orthorhombic In₂AlGa₅ in Fmmm
functional: PET-OMat-S (machine-learned potential)
remark: doubtful: it relaxed to a cell whose proportions differ from the given one's by over 8%
volume of the conventional unit cell: 668.9 Å³
number of formula units Z: 4

Hf2Pd in I4/mmm
functional: r2SCAN+rVV10
cell volume (6 atoms): 114.0 Å³

tetragonal V₂Pt₃Zn in P4/mmm
functional: SOGGA11
conventional cell volume (6 atoms): 86.94 Å³

orthorhombic RuW₃O₈ in Immm
functional: PET-OMAD-S (machine-learned potential)
unit-cell volume (Z = 2): 262.0 Å³

monoclinic TlV(SO₄)₂ in C2/m
functional: r²SCAN
conventional cell volume: 349.0 Å³
number of formula units Z: 2
volume per atom: 14.54 Å³

HfMn3Rh4 in Im-3m
functional: r²SCAN
cell volume (16 atoms): 236.8 Å³

K2Na3B3 in Pmmm
functional: r²SCAN
unit cell volume (Z = 4): 1013 Å³
volume per atom: 31.65 Å³

tetragonal YSc₂InP in P4/mmm
functional: rev-vdW-DF2
cell volume (Z = 1): 124.2 Å³

hexagonal Mn₃Pd₃SiGe₂ in P6̄2m
functional: r²SCAN
volume of the conventional unit cell: 135.2 Å³
number of atoms in the cell: 9

orthorhombic Eu(HF₂)₂ in Fddd
functional: r²SCAN
unit cell volume: 693.8 Å³
number of atoms in the cell: 56

orthorhombic TaSbO₄ in Pnna
functional: r²SCAN
cell volume V (24 atoms): 328.8 Å³

hexagonal WMoSe₄ in P6̄m2
functional: GFN1-xTB (tight binding)
unit cell volume: 116.1 Å³
number of atoms in the cell: 6
volume per atom: 19.35 Å³

tetragonal CoMn₃N₄ in I4/mmm
functional: r²SCAN
cell volume V: 140.6 Å³
number of formula units Z: 2
volume per atom: 8.790 Å³

tetragonal PtZn₃ in I4/mmm
functional: GGA-PBEsol
conventional cell volume: 220.4 Å³
number of atoms in the cell: 16

tetragonal KNa₂TaS₄ in P4̄2₁c
functional: r2SCAN+rVV10
volume of the unit cell (16 atoms): 387.0 Å³

hexagonal TiSSe in P6₃mc
functional: DFT-LDA
unit cell volume (Z = 2): 117.6 Å³

monoclinic HfZr₂SeSTe₄ in Cm
functional: r2SCAN+D3(BJ)
unit cell volume: 519.9 Å³
number of formula units Z: 2

Y4O4SeTe in C2/m
functional: PBE+D3(BJ)
cell volume V (Z = 2): 359.7 Å³
volume per atom: 17.98 Å³

cubic NaSrSb in F4̄3m
functional: PET-MAD-S 1.6 (machine-learned potential)
volume of the conventional unit cell: 441.7 Å³
number of atoms in the cell: 12

monoclinic Ga₅Sb₄As in Cm
functional: GGA-PBEsol
volume of the unit cell (20 atoms): 547.4 Å³

CsCl-type PdIn
functional: GGA-PBE
cell volume (Z = 1): 36.22 Å³

enargite-type copper thiophosphate
functional: r²SCAN
cell volume V (16 atoms): 274.2 Å³

trigonal Mg₃Hg₃S₂Te₄ in P3m1
functional: PET-MAD-S 1.6 (machine-learned potential)
unit cell volume: 372.3 Å³
number of atoms in the cell: 12

BaMgAu in P4/nmm
functional: r2SCAN+SOC
volume of the conventional unit cell: 179.2 Å³
number of atoms in the cell: 6
volume per atom: 29.86 Å³

tetragonal BaPbTa₂O₆ in P4/mmm
functional: mBEEF
conventional cell volume (Z = 1): 134.8 Å³

trigonal CsPt₃In₄Ga₂ in P3m1
functional: r2SCAN+rVV10
cell volume V (Z = 1): 243.7 Å³
volume per atom: 24.37 Å³

VWGe2Si2 in Cmmm
functional: PET-OMat-S (machine-learned potential)
unit cell volume (12 atoms): 170.6 Å³
volume per atom: 14.22 Å³

tetragonal CZTSe in P4mm
functional: DFT-LDA
remark: doubtful: it relaxed to a cell whose proportions differ from the given one's by over 8%
conventional cell volume (8 atoms): 165.9 Å³
volume per atom: 20.73 Å³

orthorhombic HfTaSnO₆ in Imm2
functional: GGA-PBEsol
cell volume V: 192.7 Å³
number of formula units Z: 2

hexagonal Zr₃PtNiCuAl₃ in P6̄
functional: mBEEF
cell volume: 148.3 Å³
number of atoms in the cell: 9
volume per atom: 16.48 Å³

rhombohedral TiNbC₂ in R3̄m
functional: GGA-PBE
volume of the unit cell (hexagonal axes, 12 atoms): 128.8 Å³

rhombohedral SrGa₂As₂O₇ in R32
functional: r²SCAN
unit cell volume (hexagonal axes): 582.8 Å³
number of formula units Z: 3
volume per atom: 16.19 Å³